Li4WO5 [P-1], Mg on Li's site, site 1a at 0 0 0, in the growth that favours it most; r²SCAN with HSE06 band edges (remark: further charges may be stable); formation energy at the VBM for charge state +1: -3.66 eV; formation energy at the VBM for charge state 0: 0.30 eV
hexagonal NaNbS2 [#194]; r²SCAN; frequency of the highest phonon mode: 417 cm^-1; highest Γ-point LO phonon wavenumber: 417 cm^-1; average phonon frequency: 247 cm^-1; Debye characteristic temperature from the first moment of the phonon spectrum: 474 K; largest frequency gap in the phonon band structure: 0 cm^-1; zero-point vibrational energy (ZPVE): 46.0 meV per atom
rhombohedral AlSe [#166], same cell size and shape as AlTe; HSE06+D3(BJ); lowest zone-centre optic mode frequency (negative when imaginary): 65.70 cm^-1
CsC4O3N2H4I [P-1]; r²SCAN; effective hole mass parallel to b: 1.2 m_e; hole effective mass mh* at 6° from [100]: 25 m_e
tetragonal RhPt2Zn3 [#123]; GGA-PBEsol (remark: without LO-TO splitting); ω_max(Γ): 228 cm^-1
cubic VRuAs [#216]; r²SCAN; incompressibility: 198 GPa
monoclinic Sn4Ge5Si7 [#8]; r²SCAN+rVV10; electronic DOS in a window of about ±0.4 eV centered on the Fermi energy: 0.053 states/eV per atom
trigonal NiAuIn2 [#164]; OFR2; E_f: -0.23 eV atom⁻¹
Cs2CuAuF8 [Immm]; r²SCAN+U; ⟨V_Bader⟩(Cs): 32.9 Å³; ⟨V_Bader⟩(Cu): 9.4 Å³; ⟨V_Bader⟩(Au): 20.3 Å³; ⟨V_Bader⟩(F): 14.7 Å³
cubic Ba5Pd6Ge6 [#229]; r²SCAN; EFG Vzz (Pd): -8.10 ×10²¹ V/m²; (Vxx − Vyy)/Vzz at the Pd site: 0.00; magnitude of e²qQ/h at the Pd site: 129 MHz; highest NQR transition frequency for Pd: 38.8 MHz; EFG Vzz (Ge): -2.91 ×10²¹ V/m²; (Vxx − Vyy)/Vzz at the Ge site: 0.00
Ba2PbUO6 [Fm-3m], electrons; r²SCAN + SOC (remark: The undoped crystal's own electrons and holes change the coefficient by 10 μV/K or more up to 10¹⁹ per cm³ at 600 K and up to 10²⁰ at 900 K, and the second set's often at heavier doping and lower temperature too. Those values, of which some even have their sign reversed, hang on the gap, and on giving electrons and holes the same relaxation time. r2SCAN usually makes a gap too narrow. HSE06 gives these bands a gap of 2.46 eV; The electrons are so heavy that they may hop rather than move in bands, which the calculation assumes); Seebeck coefficient at 600 K and a carrier concentration of 1e+18 cm⁻³: 556 μV/K; Seebeck coefficient at 600 K and a carrier concentration of 1e+19 cm⁻³: -569 μV/K; Seebeck coefficient at 600 K and a carrier concentration of 1e+20 cm⁻³: -406 μV/K; Seebeck coefficient at 600 K and a carrier concentration of 1e+21 cm⁻³: -201 μV/K
cubic TiMnPtIn [#216], same cell size and shape as TiMnPtAl; GGA-PBEsol; magnetization M: 0.00 μB per atom
tetragonal Nb6MnRh [#139]; r²SCAN; (ρλ)_max (worst transport axis): 27.5 ×10⁻¹⁶ Ω m²
tetragonal Hf2V2GeSi [#99]; r²SCAN; incompressibility: 169 GPa
triclinic C8H7N9O8 [#2]; r²SCAN+rVV10; ⟨V_Bader⟩(C): 8.3 Å³; ⟨V_Bader⟩(H): 5.6 Å³; ⟨V_Bader⟩(O): 16.1 Å³; ⟨V_Bader⟩(N): 9.4 Å³
Hf3Ni2AuZn3 [P-62m]; r²SCAN (remark: metallic, and in good metals electrons carry most of the heat); ratio of bulk to shear moduli (K/G): 2.33; longitudinal elastic wave velocity (vl): 4.44 km s⁻¹; vt: 2.32 km s⁻¹; mean sound velocity vm: 2.60 km s⁻¹; Debye temperature θD: 307 K; theoretical minimum κL: 0.80 W m-1 K-1